| compound | symmetry | functional | result |
|---|---|---|---|
| C | P6_3/mmc | r²SCAN+rVV10 | average Bader charge of C 0.00 e |
| SrZn2Si2 | P21/m | r²SCAN | average Bader charge of Sr 1.37 e; average Bader charge of Zn 0.02 e; average Bader charge of Si -0.70 e |
| Hf2Pd3Pt | P4mm | r²SCAN | average Bader charge of Hf 1.83 e; average Bader charge of Pd -0.82 e; average Bader charge of Pt -1.20 e |
| Tl2NiInF6 | Fm-3m | r²SCAN+U | average Bader charge of Tl 0.85 e; average Bader charge of Ni 1.44 e; average Bader charge of In 1.70 e; average Bader charge of F -0.81 e |
| Ti6IrZn | Pm-3 | r²SCAN | average Bader charge of Ti 0.78 e; average Bader charge of Ir -2.97 e; average Bader charge of Zn -1.68 e |
| Pt2Cu3 | C2/m | r²SCAN | average Bader charge of Pt -0.47 e; average Bader charge of Cu 0.31 e |
| RbNbNiS3 | P2_1/m | r²SCAN | average Bader charge of Rb 0.82 e; average Bader charge of Ni 0.33 e; average Bader charge of Nb 1.86 e; average Bader charge of S -1.01 e |
| K2HfGe2O7 | C2/c | r²SCAN | average Bader charge of K 0.86 e; average Bader charge of Hf 2.79 e; average Bader charge of Ge 2.47 e; average Bader charge of O -1.35 e |